{"formula": "Li2TlAlSe4", "sg": "I-4", "xc": "r2SCAN+rVV10", "volume of the conventional unit cell [Å³]": 396.5, "number of atoms in the cell": 16}
{"formula": "CaRu2O6", "sg": "P-31m", "xc": "MACE-MPA-0 (machine-learned potential)", "unit cell volume (Z = 1) [Å³]": 119.5}
{"formula": "AgCd", "sg": "Pm-3m", "xc": "DFT (PBEsol)", "cell volume V (2 atoms) [Å³]": 36.30, "volume per atom [Å³]": 18.15}
{"formula": "LuGaH4F2", "sg": "I4/mmm", "xc": "DFT (PBEsol)", "unit cell volume [Å³]": 231.3, "number of atoms in the cell": 16, "volume per atom [Å³]": 14.46}
{"formula": "NbNiGe2Si2", "sg": "F222", "xc": "DFT (PBEsol)", "unit cell volume [Å³]": 347.3, "number of formula units Z": 4}
{"formula": "Cu2In", "sg": "Amm2", "xc": "DFT (PBE)", "conventional cell volume (Z = 4) [Å³]": 190.4}
{"formula": "Nb5Fe3", "sg": "Cmmm", "xc": "DFT (r2SCAN)", "cell volume V (Z = 2) [Å³]": 249.4, "volume per atom [Å³]": 15.59}
{"formula": "Cd2SeTe", "sg": "I-42d", "xc": "hybrid DFT (HSE06)", "volume of the unit cell [Å³]": 512.3, "number of formula units Z": 4}
{"formula": "CaB2O4(II)", "xc": "DFT (r2SCAN)", "unit-cell volume (Z = 8) [Å³]": 579.0}
{"formula": "GaSbTeO6", "sg": "P312", "xc": "DFT-LDA", "remark": "doubtful: it relaxed to a cell whose proportions differ from the given one's by over 8%", "unit-cell volume (9 atoms) [Å³]": 127.9, "volume per atom [Å³]": 14.21}
{"formula": "V4Si4O13", "sg": "P-1", "xc": "r2SCAN+U", "volume of the unit cell [Å³]": 472.5, "number of formula units Z": 2}
{"formula": "HfNi3Ge2", "sg": "P63/mmc", "xc": "SevenNet-0 (machine-learned potential)", "cell volume V (Z = 2) [Å³]": 163.8}
{"formula": "MnP", "sg": "P63/mmc", "xc": "AM05", "remark": "doubtful: it relaxed to a cell whose proportions differ from the given one's by over 8%", "conventional cell volume (4 atoms) [Å³]": 47.06}
{"formula": "NdNi4In", "sg": "F-43m", "xc": "DFT (r2SCAN)", "unit cell volume [Å³]": 354.5, "number of atoms in the cell": 24}
{"formula": "Ca4TaNbN6", "sg": "C2", "xc": "PET-OMat-S (machine-learned potential)", "cell volume [Å³]": 375.1, "number of formula units Z": 2}
{"formula": "SnZr2CGe2", "sg": "P3m1", "xc": "rev-vdW-DF2", "volume of the unit cell [Å³]": 130.5, "number of formula units Z": 1}